Computed values

When TlNBr in P21/c is calculated with r²SCAN+rVV10, the hole mass (along b) is 0.45 m_e, the hole mass (along c) is 0.67 m_e and the hole mass (normal to the bc plane) is 40 m_e.